DFT results

r²SCAN predicts that olivine-type CaYGaO4 (Pnma, No. 62) has a unit cell volume of 393.7 Å³ and a number of atoms in the cell of 28.
r2SCAN+rVV10 predicts that Ru4Zn3Sn (I4/mmm, No. 139) has a unit-cell volume of 224.2 Å³, a number of formula units Z of 2 and a volume per atom of 14.01 Å³.
r²SCAN predicts that TaIrAl2 (Fm-3m, No. 225) has a conventional cell volume of 240.2 Å³ and a number of atoms in the cell of 16.
r2SCAN+rVV10 predicts that K2Nd18Te21 (P-3, No. 147) has a unit cell volume (41 atoms) of 1348 Å³.
GGA-PBEsol gives chalcocyanite (copper sulfate) a unit cell volume (24 atoms) of 273.6 Å³ and a volume per atom of 11.40 Å³.
r²SCAN gives Ba2AgO(PO4) (Pbcm, No. 57) a cell volume V of 620.6 Å³, a number of atoms in the cell of 36 and a volume per atom of 17.24 Å³.
GGA-PBEsol predicts that KYSeTe (R3m) has a unit-cell volume (hexagonal axes) of 373.2 Å³ and a number of atoms in the cell of 12.
PET-OMat-S+D3(BJ) (machine-learned potential) predicts that Cu3TaSeS3 (R3m, No. 160) has a cell volume (hexagonal axes, Z = 3) of 482.8 Å³.